Computed values

With r2SCAN+rVV10, we obtain for Na2Ga3Sb3 (Pnma) a bulk modulus divided by modulus of rigidity of 1.54, a longitudinal acoustic velocity of 3.74 km s⁻¹, a shear wave velocity of 2.20 km s⁻¹, a Debye-averaged speed of sound of 2.44 km s⁻¹, a θ_Debye of 246 K and a minimum lattice thermal conductivity of 0.52 W/(m K).

Calculations on SrPd2Au3 (P6/mmm) with DFT-r2SCAN (remark: metallic, and in good metals electrons carry most of the heat) yield a bulk modulus divided by modulus of rigidity of 2.58, a longitudinal acoustic velocity of 3.76 km s⁻¹, a shear wave velocity of 1.90 km s⁻¹, a Debye-averaged speed of sound of 2.13 km s⁻¹, a θ_Debye of 233 K and a minimum lattice thermal conductivity of 0.57 W/(m K).

Calculations on orthorhombic CaLa2Au3 (Cmmm, no. 65) with DFT-r2SCAN (remark: metallic, and in good metals electrons carry most of the heat) yield a bulk modulus divided by modulus of rigidity of 2.88, a longitudinal acoustic velocity of 3.06 km s⁻¹, a shear wave velocity of 1.49 km s⁻¹, a Debye-averaged speed of sound of 1.68 km s⁻¹, a θ_Debye of 169 K and a minimum lattice thermal conductivity of 0.38 W/(m K).

With DFT-r2SCAN, we obtain for monoclinic K3MoO3(PO4) (C2/m, no. 12) a bulk modulus divided by modulus of rigidity of 1.94, a longitudinal acoustic velocity of 4.52 km s⁻¹, a shear wave velocity of 2.50 km s⁻¹, a Debye-averaged speed of sound of 2.79 km s⁻¹, a θ_Debye of 334 K and a minimum lattice thermal conductivity of 0.86 W/(m K).

With DFT-r2SCAN, we obtain for monoclinic Ba2Fe2P2N (C2/m, no. 12) a bulk modulus divided by modulus of rigidity of 1.52, a longitudinal acoustic velocity of 4.58 km s⁻¹, a shear wave velocity of 2.71 km s⁻¹, a Debye-averaged speed of sound of 3.00 km s⁻¹, a θ_Debye of 326 K and a minimum lattice thermal conductivity of 0.74 W/(m K).

Calculations on tetragonal Cd3ZnTe4 (I-42m, no. 121) with r2SCAN+rVV10 yield a bulk modulus divided by modulus of rigidity of 2.84, a longitudinal acoustic velocity of 3.38 km s⁻¹, a shear wave velocity of 1.65 km s⁻¹, a Debye-averaged speed of sound of 1.86 km s⁻¹, a θ_Debye of 173 K and a minimum lattice thermal conductivity of 0.36 W/(m K).

Calculations on monoclinic VRh2Pt4 (C2/m, no. 12) with DFT-r2SCAN (remark: metallic, and in good metals electrons carry most of the heat) yield a bulk modulus divided by modulus of rigidity of 2.25, a longitudinal acoustic velocity of 4.91 km s⁻¹, a shear wave velocity of 2.59 km s⁻¹, a Debye-averaged speed of sound of 2.90 km s⁻¹, a θ_Debye of 354 K and a minimum lattice thermal conductivity of 0.95 W/(m K).

Calculations on tetragonal Ru5Al4Ge (P4/mmm, no. 123) with DFT-r2SCAN (remark: metallic, and in good metals electrons carry most of the heat) yield a bulk modulus divided by modulus of rigidity of 2.04, a longitudinal acoustic velocity of 6.56 km s⁻¹, a shear wave velocity of 3.57 km s⁻¹, a Debye-averaged speed of sound of 3.99 km s⁻¹, a θ_Debye of 501 K and a minimum lattice thermal conductivity of 1.4 W/(m K).

Calculations on monoclinic Zr2Al3Si2 (C2/m, no. 12) with DFT-r2SCAN (remark: metallic, and in good metals electrons carry most of the heat) yield a bulk modulus divided by modulus of rigidity of 1.69, a longitudinal acoustic velocity of 7.07 km s⁻¹, a shear wave velocity of 4.07 km s⁻¹, a Debye-averaged speed of sound of 4.52 km s⁻¹, a θ_Debye of 526 K and a minimum lattice thermal conductivity of 1.3 W/(m K).

With DFT-r2SCAN, we obtain for tetragonal Mg5Zn (P4/mmm, no. 123) (remark: metallic, and in good metals electrons carry most of the heat) a bulk modulus divided by modulus of rigidity of 2.88, a longitudinal acoustic velocity of 5.05 km s⁻¹, a shear wave velocity of 2.46 km s⁻¹, a Debye-averaged speed of sound of 2.76 km s⁻¹, a θ_Debye of 299 K and a minimum lattice thermal conductivity of 0.73 W/(m K).

Calculations on rhombohedral CrVO3 (R-3, no. 148) with r2SCAN+U yield a bulk modulus divided by modulus of rigidity of 2.11, a longitudinal acoustic velocity of 8.61 km s⁻¹, a shear wave velocity of 4.64 km s⁻¹, a Debye-averaged speed of sound of 5.18 km s⁻¹, a θ_Debye of 717 K and a minimum lattice thermal conductivity of 2.2 W/(m K).

With DFT-r2SCAN, we obtain for tetragonal Ru4AuGa5 (P4/mmm, no. 123) (remark: metallic, and in good metals electrons carry most of the heat) a bulk modulus divided by modulus of rigidity of 2.93, a longitudinal acoustic velocity of 5.02 km s⁻¹, a shear wave velocity of 2.43 km s⁻¹, a Debye-averaged speed of sound of 2.73 km s⁻¹, a θ_Debye of 337 K and a minimum lattice thermal conductivity of 0.94 W/(m K).